Simulation summary

crystal; symmetry; theory; unit-cell volume [Å³]; number of atoms in the cell; volume per atom [Å³]
AgFe2SnC2O4F12; C2/m; r²SCAN+rVV10; 632.3; 44; 14.37